Crystal & Symmetry & Theory & Birefringence Δn at 589 nm for a photon energy below the direct gap & sub-direct-gap refractive index n(589 nm) \\
\hline
ordered Mg₀.₂₅Zn₀.₇₅S & P4̄3m, no. 215 & r2SCAN with independent particles and HSE06's gap, at 589 nm & 0.000 & 2.28 \\
MoTe₂O₇ & P2₁/c, no. 14 & r2SCAN+rVV10 with independent particles and HSE06's gap, at 589 nm & 0.105 & 2.27 \\
Gd₂W₃O₁₂ & Pbcn, no. 60 & r2SCAN+U with independent particles and r2SCAN+U's gap, at 589 nm & 0.007 & 1.80 \\